Simulation summary

[r2SCAN with the coupling to phonons] AuBa₂In₅ in Cmcm, No. 63: r2SCAN Sommerfeld coefficient = 9.71 mJ/(mol K²)
[r2SCAN+rVV10] SiC₂N₄(110) (Pn-3m)/Si₃Ge(112) (P-4m2) [diamond structure (110)] interface: shortest interfacial contact distance = 1.72 angstrom
[r2SCAN+rVV10] O₆TiW₂ in P-6m2, No. 187: volume per atom = 12 Å^3/atom
[MACE-MPA-0 (machine-learned potential)] CoN₂Si in P6₃/mmc, No. 194: lowest zone-centre optic mode frequency (negative when imaginary) = 79.03 1/cm
[r2SCAN] Ga₅Ti₂ in P4/mbm, No. 127: a-axis lattice constant = 9.106 angstrom, cell parameter along the c axis = 2.771 angstrom, mass density = 6.424 g/cm3, average nearest-neighbor distance ⟨dNN⟩ = 2.711 angstrom, minimum nearest-neighbour distance = 2.706 angstrom
[r2SCAN] CMn₃Sn in Pm-3m, No. 221: maximum phonon wavenumber = 565 1/cm, average phonon wavenumber = 241 1/cm, ΘD from the first moment of the phonon DOS = 461 K, largest gap in the phonon spectrum = 83 1/cm, zero-point vibrational energy (ZPVE) = 44.7 meV per atom, heat capacity per unit mass at constant volume and 298 K = 0.368 kJ/(kg K)
[HSE06] SSeZn₂ in P3m1, No. 156, Gd(Zn), Wyckoff position 1a (0, 0, 0) (remark: 4f levels left out): (0/+) CTL above the VBM = 2.63 eV, donor ionization energy (0/+) = 0.03 eV
[r2SCAN] La2Ag3Sn2 in C2/m: volume per atom = 25 Å^3/atom
[PBEsol] SnGe3Se4 in Pmmm: volume per atom = 23 Å^3/atom
[HSE06] Cd2ZnSe2S in Cmc21, Zn vacancy (remark: further charges may be stable): (0/2+) CTL above the VBM = 0.49 eV, (0/2+) CTL below the CBM = 1.54 eV, (2−/0) CTL above the VBM = 0.86 eV, (2−/0) CTL below the CBM = 1.17 eV
[r2SCAN] P₁₂Pr₅Ru₁₉ in P-62m, No. 189: incompressibility = 213 GPa
[r2SCAN] B₄BaO₁₂Sc₃ in R32, No. 155: root-mean-square displacement of oxygen along the c axis at 298 K = 0.107 angstrom, root-mean-square displacement of oxygen perpendicular to the c axis at 298 K = 0.088 angstrom
[r2SCAN+rVV10] GeSn₂Te₃ in Immm, No. 71: Vzz(Sn) = -1.03 ×10²¹ V/m², Sn quadrupolar asymmetry parameter ηQ = 0.03, Vzz(Ge) = 1.88 ×10²¹ V/m², Ge quadrupolar coupling constant CQ (absolute value) = 8.91 MHz, maximum germanium nuclear quadrupole resonance (NQR) frequency = 1.48 MHz
[N12] Br₂Cl₄Cs₂Sn(100) surface in I4/mmm, No. 139, d_slab = 7.5 Å: surface ionization energy = 6.7 eV
[PBEsol] Bi₂Se₃Sn₃Te₃ in C2/m, No. 12, (010)-plane biaxial strain: +3%: volume per atom = 32 Å^3/atom
[r2SCAN+rVV10 shifted to the HSE06 gap] Ca₂I₆Sn in P-31m, No. 162: direct optical absorption onset E_onset at 1 μm⁻¹ = 3.51 eV, calculated optical absorption onset relative to Eg = 0.05 eV, direct optical absorption onset E_onset at 10 μm⁻¹ = 3.68 eV, direct optical absorption coefficient α at λ = 589 nm = 0.00 per μm, maximum theoretical PV efficiency for a 0.5-micrometer-thick absorber (direct absorption only) = 1.3 %